Simulation summary

## KLiSO4 [P31c]
r2SCAN results
Frohlich constant for electrons: 3.70
electron polaron binding energy Ep: 192 meV
electron polaron effective mass: 1.4 m_0
valence-band Fröhlich constant: 9.57
average longitudinal optical (LO) phonon energy: 49 meV